We ran r²SCAN on a (112)-oriented Dy2Ni2Sn surface (space group Immm) (remark: on (112), next to Dy and Ni) and found that its DFT-r2SCAN energy of side-by-side N2 dissociation products is -1.66 eV. When a (010)-oriented CeIrZn2 surface (space group Cmcm) is calculated with r²SCAN (remark: on (010), next to Ce and Zn), the DFT-r2SCAN energy of side-by-side N2 dissociation products is -2.36 eV.